DFT results

Sr3Pt2Ga4 (C2/m)
functional: r2SCAN
rigidity modulus: 25.1 GPa
modulus of elasticity in tension: 65.5 GPa
ν: 0.31
crystallographic density Dx: 7.13 g cm⁻³
bulk modulus: 54.9 GPa
universal elastic anisotropy index: 0.39

MnZnAl2 (I-4m2)
functional: r2SCAN
rigidity modulus: 76.2 GPa
modulus of elasticity in tension: 181 GPa
ν: 0.19
crystallographic density Dx: 5.16 g cm⁻³
bulk modulus: 96.8 GPa
universal elastic anisotropy index: 0.34

Ru5AlSi4 (P4/mmm)
functional: r2SCAN
rigidity modulus: 108 GPa
modulus of elasticity in tension: 286 GPa
ν: 0.32
crystallographic density Dx: 8.57 g cm⁻³
bulk modulus: 266 GPa
universal elastic anisotropy index: 1.3

Sc10Ge6C (P-31m)
functional: r2SCAN
rigidity modulus: 71.7 GPa
modulus of elasticity in tension: 171 GPa
ν: 0.19
crystallographic density Dx: 4.60 g cm⁻³
bulk modulus: 89.4 GPa
universal elastic anisotropy index: 0.18

GaGeO3 (P-31m)
functional: r2SCAN
rigidity modulus: 64 GPa
modulus of elasticity in tension: 165 GPa

Ca12Cu6In (Im-3)
functional: r2SCAN
rigidity modulus: 12.7 GPa
modulus of elasticity in tension: 33.1 GPa
ν: 0.30
crystallographic density Dx: 2.99 g cm⁻³
bulk modulus: 28.2 GPa
universal elastic anisotropy index: 0.02

Hf3NiPt2GaAl2 (Amm2)
functional: r2SCAN
rigidity modulus: 85.5 GPa
modulus of elasticity in tension: 220 GPa
ν: 0.29
crystallographic density Dx: 12.2 g cm⁻³
bulk modulus: 171 GPa
universal elastic anisotropy index: 0.44

La5Sn2Bi2 (Cmce)
functional: PBEsol
rigidity modulus: 18 GPa
modulus of elasticity in tension: 50 GPa

Co2Ni (Pnma)
functional: r2SCAN
rigidity modulus: 97.8 GPa
modulus of elasticity in tension: 255 GPa
ν: 0.30
crystallographic density Dx: 9.15 g cm⁻³
bulk modulus: 218 GPa
universal elastic anisotropy index: 1.9

Cs2KTbCl6 (Fm-3m)
functional: r²SCAN+rVV10
rigidity modulus: 9.4 GPa
modulus of elasticity in tension: 24.6 GPa
ν: 0.31
crystallographic density Dx: 3.29 g cm⁻³
bulk modulus: 21.1 GPa
universal elastic anisotropy index: 4.0

V6CrRu5 (Immm)
functional: r2SCAN
rigidity modulus: 112 GPa
modulus of elasticity in tension: 289 GPa
ν: 0.29
crystallographic density Dx: 9.00 g cm⁻³
bulk modulus: 225 GPa
universal elastic anisotropy index: 0.02

Ba8Bi5Sb (I-4)
functional: r²SCAN+rVV10
rigidity modulus: 14.1 GPa
modulus of elasticity in tension: 36.4 GPa
ν: 0.29
crystallographic density Dx: 6.38 g cm⁻³
bulk modulus: 28.5 GPa
universal elastic anisotropy index: 0.55